With r2SCAN+rVV10, we obtain for Eu(SH)Br (P63mc) an other spins edge below the valence band top of 3.28 eV and an other spins edge above the conduction band bottom of 0.44 eV. With r2SCAN meta-GGA, we obtain for Na₃GdB₂O₆ (P2₁/c, no. 14) an other spins edge below the valence band top of 0.16 eV and an other spins edge above the conduction band bottom of 0.00 eV.